Q: What does GGA-PBE give for TcN [P42/mmc]?
A: The volume of the unit cell is 44.64 Å³ and the number of atoms in the cell is 4.

Task: estimate the r²SCAN result for Y2Pt3AgGe4 [P-4m2].
Answer: conventional cell volume 187.3 Å³ and number of formula units Z 1